With r2SCAN meta-GGA, we obtain for Ti2MnCoPt2Ga2 (P-4m2) an optical absorption per unit volume of a small spherical particle in water between 400 and 700 nm of 10 μm²/μm³ and an optical absorption per unit volume of a small spherical particle in water between 700 and 1350 nm of 4.3 μm²/μm³.
Calculations on strontium palladium arsenide (Sr3Pd4As4) (Pmmm, #47) with r2SCAN meta-GGA yield an optical absorption per unit volume of a small spherical particle in water between 400 and 700 nm of 19 μm²/μm³ and an optical absorption per unit volume of a small spherical particle in water between 700 and 1350 nm of 11 μm²/μm³.
Calculations on Ca4Ni3Zn (Pmm2) with r2SCAN meta-GGA yield an optical absorption per unit volume of a small spherical particle in water between 400 and 700 nm of 22 μm²/μm³ and an optical absorption per unit volume of a small spherical particle in water between 700 and 1350 nm of 7.4 μm²/μm³.
With r2SCAN meta-GGA, we obtain for PaCo3P (I4mm) an optical absorption per unit volume of a small spherical particle in water between 400 and 700 nm of 9.5 μm²/μm³ and an optical absorption per unit volume of a small spherical particle in water between 700 and 1350 nm of 3.4 μm²/μm³.
Calculations on copper palladium selenide (CuPdSe4) (C2/m, #12) with r2SCAN meta-GGA yield an optical absorption per unit volume of a small spherical particle in water between 400 and 700 nm of 15 μm²/μm³ and an optical absorption per unit volume of a small spherical particle in water between 700 and 1350 nm of 3.2 μm²/μm³.
With r2SCAN meta-GGA, we obtain for the Mn-Fe-Ru compound Mn2FeRu (F-43m, #216) an optical absorption per unit volume of a small spherical particle in water between 400 and 700 nm of 12 μm²/μm³ and an optical absorption per unit volume of a small spherical particle in water between 700 and 1350 nm of 3.6 μm²/μm³.
Calculations on Ba2HfTaS6 (R-3m) with r2SCAN meta-GGA yield an optical absorption per unit volume of a small spherical particle in water between 400 and 700 nm of 9.8 μm²/μm³ and an optical absorption per unit volume of a small spherical particle in water between 700 and 1350 nm of 4.8 μm²/μm³.
Calculations on magnesium palladium silicide (Mg6Pd16Si7) (Fm-3m, #225) with r2SCAN meta-GGA yield an optical absorption per unit volume of a small spherical particle in water between 400 and 700 nm of 24 μm²/μm³ and an optical absorption per unit volume of a small spherical particle in water between 700 and 1350 nm of 4.3 μm²/μm³.
Calculations on Ag12O7Te (R-3, #148) with r2SCAN meta-GGA yield an optical absorption per unit volume of a small spherical particle in water between 400 and 700 nm of 18 μm²/μm³ and an optical absorption per unit volume of a small spherical particle in water between 700 and 1350 nm of 11 μm²/μm³.
Calculations on the La-Mg-Cu compound LaMgCu2 (Pmmn, #59) with r2SCAN meta-GGA yield an optical absorption per unit volume of a small spherical particle in water between 400 and 700 nm of 25 μm²/μm³ and an optical absorption per unit volume of a small spherical particle in water between 700 and 1350 nm of 5.7 μm²/μm³.
With r2SCAN meta-GGA, we obtain for the Mg-Pd-Cu compound Mg3Pd2Cu (P4/mmm, #123) an optical absorption per unit volume of a small spherical particle in water between 400 and 700 nm of 26 μm²/μm³ and an optical absorption per unit volume of a small spherical particle in water between 700 and 1350 nm of 2.1 μm²/μm³.
Calculations on Ti2Nb3B6 (Cmmm) with r2SCAN meta-GGA yield an optical absorption per unit volume of a small spherical particle in water between 400 and 700 nm of 13 μm²/μm³ and an optical absorption per unit volume of a small spherical particle in water between 700 and 1350 nm of 5.0 μm²/μm³.